First-principles data

Calculations on Zn5S2Se2Te in R3m, #160 with r²SCAN yield a DOS within ~0.2 eV of E_F of 0.146 states/eV per atom.

Calculations on IrPd in P4/mmm, #123 with GGA-PBEsol yield a DOS within ~0.2 eV of E_F of 1.207 states/eV per atom, an average band velocity magnitude at E_F of 4.131 10⁵ m/s, a Hill-averaged shear modulus G_H of 132.1 GPa, a Young's modulus (Voigt–Reuss–Hill average) of 344.6 GPa, an elastic stiffness c11 of 482.2 GPa and an elastic stiffness c12 of 178.6 GPa.

Calculations on Ta4Nb3W in P4/mmm, #123 (under uniaxial strain of -1.6% in the [100] direction) with r2SCAN-L yield a DOS within ~0.2 eV of E_F of 1.297 states/eV per atom.

Calculations on C15b Laves phase MgCu4Sn (uniaxially strained by -2.25% along [001], zero transverse strain) with r²SCAN yield a DOS within ~0.2 eV of E_F of 0.139 states/eV per atom, an energy relative to the unstrained structure of 4.797 meV atom⁻¹ and a uniaxial normal stress (compression negative) of -4.580 GPa.